Computed values

## BaSrCeFeO6 in F-43m
r2SCAN+U results
ΔEf: -2.78 eV atom⁻¹